{"formula": "NbAg₃Se₂Te₂", "sg": "Cmm2", "case": "neutral Nb self-interstitial (Nbᵢ), 32-atom cell, from the pure elements", "xc": "PET-OMat-S (machine-learned potential)", "formation enthalpy [eV]": 1.17}
{"formula": "ZnTiO3", "sg": "P-1", "case": "neutral O vacancy (2-fold site), 30-atom cell, from the pure elements", "xc": "SevenNet-0 (machine-learned potential)", "remark": "doubtful: a label or description may not fit the structure that was computed", "formation enthalpy [eV]": 4.73}